Simulation summary

Formula; Symmetry; Functional; Result
La2RhSn3; Cm, no. 8; r2SCAN; "tin 5s occupation number per atom 1.4; occupied Sn 5s band center relative to the Fermi level -7.38 eV; tin 5p occupation number per atom 2.6; occupied Sn 5p band center relative to the Fermi level -2.49 eV"
Sr2In7Si; P-4m2, no. 115; r2SCAN; "indium 5s occupation number per atom 1.1; occupied In 5s band center relative to the Fermi level -5.95 eV; indium 5p occupation number per atom 2.3; occupied In 5p band center relative to the Fermi level -3.15 eV; silicon 3p occupation number per atom 2.8; occupied Si 3p band center relative to the Fermi level -2.93 eV"
HoCo2In; Pmma, no. 51; r2SCAN; "indium 5p occupation number per atom 2.4; occupied In 5p band center relative to the Fermi level -2.83 eV"
Ti3Mo3Sb2; R32, no. 155; r2SCAN; "titanium 3d occupation number per atom 3.0; occupied Ti 3d band center relative to the Fermi level -1.70 eV; molybdenum 4d occupation number per atom 5.5; occupied Mo 4d band center relative to the Fermi level -2.08 eV; antimony 5s occupation number per atom 1.4; occupied Sb 5s band center relative to the Fermi level -10.83 eV"
PbRe2O8; P31m, no. 157; r2SCAN; "lead 6s occupation number per atom 1.9; occupied Pb 6s band centre relative to the VBM -4.51 eV; lead 6p occupation number per atom 0.7; occupied Pb 6p band centre relative to the VBM -3.68 eV; rhenium 5d occupation number per atom 3.9; occupied Re 5d band centre relative to the VBM -4.39 eV"
CuAu2GeTe4; I-4, no. 82; r2SCAN+rVV10; "germanium 4p occupation number per atom 2.4; tellurium 5s occupation number per atom 1.8; occupied Te 5s band center relative to the Fermi level -11.73 eV; tellurium 5p occupation number per atom 4.4; occupied Te 5p band center relative to the Fermi level -3.30 eV"
C14H15NO; P-1, no. 2; r2SCAN+rVV10; "carbon 2p occupation number per atom 2.8; occupied C 2p band centre relative to the VBM -5.08 eV; hydrogen 1s occupation number per atom 0.7; occupied H 1s band centre relative to the VBM -5.73 eV; oxygen 2p occupation number per atom 4.0; occupied O 2p band centre relative to the VBM -5.35 eV"
Sc2InC; R-3m, no. 166; r2SCAN; "scandium 3d occupation number per atom 1.7; indium 5s occupation number per atom 1.3; occupied In 5s band center relative to the Fermi level -4.92 eV; indium 5p occupation number per atom 2.3; occupied In 5p band center relative to the Fermi level -1.94 eV; carbon 2p occupation number per atom 3.5"
NpS2Br2; C2/m, no. 12; r2SCAN+rVV10; "neptunium 6d occupation number per atom 2.2; neptunium 5f occupation number per atom 4.0; occupied Np 5f band centre relative to the VBM -0.69 eV; sulfur 3p occupation number per atom 4.1; occupied S 3p band centre relative to the VBM -2.81 eV; bromine 4p occupation number per atom 5.2"
GeS; Imm2, no. 44; r2SCAN+rVV10; "germanium 4s occupation number per atom 1.8; occupied Ge 4s band centre relative to the VBM -6.81 eV; germanium 4p occupation number per atom 2.0; sulfur 3p occupation number per atom 4.4; occupied S 3p band centre relative to the VBM -3.60 eV"
Na2UPuTe4; P2/m; r2SCAN+rVV10; "uranium 6d occupation number per atom 2.1; uranium 5f occupation number per atom 3.1; occupied U 5f band center relative to the Fermi level -0.62 eV; plutonium 6d occupation number per atom 2.0; plutonium 5f occupation number per atom 5.5; occupied Pu 5f band center relative to the Fermi level -1.16 eV"
LiBaVF6; C2, no. 5; r2SCAN+U; "barium 5p occupation number per atom 5.9; occupied Ba 5p band centre relative to the VBM -11.65 eV; vanadium 3d occupation number per atom 2.9; occupied V 3d band centre relative to the VBM -2.35 eV; fluorine 2p occupation number per atom 5.7; occupied F 2p band centre relative to the VBM -4.66 eV"